DFT results

1. LaCoNb2O7Br (space group P4/mmm), +1.5% biaxial strain in the (001) plane: LAK density of states within about 0.4 eV of the Fermi level 0.243 states/eV per atom, spin polarisation near the Fermi level -96.01 %, largest spin moment on one atom 2.674 μB
2. Fe6CoIr (space group Cmmm): DFT (r2SCAN) interband ε2 (0.5 eV) 73, interband ε2 (0.75 eV) 48, interband ε2 (1 eV) 31, interband ε2 (1.25 eV) 32, interband ε2 (1.5 eV) 25, interband ε2 (2 eV) 20
3. ordered YSb0.2As0.8 (space group I4/m): r2SCAN+rVV10 elastic constant (C11) 173 GPa, elastic constant (C12) 40.1 GPa, elastic constant (C13) 24.4 GPa, elastic constant (C33) 186 GPa, elastic constant (C44) 39.9 GPa, elastic constant (C66) 55.4 GPa
4. HfCo2Cu (space group P4/mmm): DFT (r2SCAN) interband ε2 (0.5 eV) 22, interband ε2 (0.75 eV) 21, interband ε2 (1 eV) 25, interband ε2 (1.25 eV) 26, interband ε2 (1.5 eV) 31, interband ε2 (2 eV) 41
5. oldhamite (CaS), Y(Ca) center, in the growth that favours it most: r2SCAN with HSE06 band edges formation energy with Fermi level at valence band top (charge +1) -2.96 eV, formation energy with Fermi level at valence band top (charge 0) 0.41 eV
6. CoNi2Ga4 (space group I4/mmm): DFT (r2SCAN) permittivity at 633 nm (ε1) 0.69, permittivity at 633 nm (ε2) 14
7. SrHfO3 (space group Pnma), wavelength: 193, thickness: 2000, diameter: 80, bias: 5, gap: HSE06, bands: semilocal: a photodiode's simulation (drift-diffusion, with HSE06's gap and AMSET on r2SCAN's bands) photodiode bandwidth 2.86 GHz, quantum efficiency at 193 nm 100 %, bandwidth-efficiency product 2.86 GHz, saturation current density 690.2 A/cm²
8. Y5Sc (space group Amm2): DFT (r2SCAN) bulk modulus 43 GPa